DFT (r2SCAN) run on Y₂PdAl₈ (100) surface in P4/mmm, tetragonal, 5 Al termination above Y₂PdAl₃ finished: work function = 4.46 eV
PET-MAD-S 1.6 (machine-learned potential) run on RhCu₂ in P3̄m1, trigonal (remark: without LO-TO splitting) finished: top optical phonon = 232 cm⁻¹
DFT (PBEsol) run on Cd₃PClI₂ in Pm, monoclinic finished: lowest optical phonon at the zone centre (negative if imaginary) = 23.62 cm⁻¹
vdW-DF-cx run on Sr₂Au₃Ge in R3̄m, rhombohedral finished: lowest optical phonon at the zone centre (negative if imaginary) = 45.26 cm⁻¹